Calculated properties

| compound | space group | theory | unit cell volume (36 atoms) [Å³] |
|---|---|---|---|
| Cs2SiH6 | Fm-3m | DFT-PBEsol | 579.4 |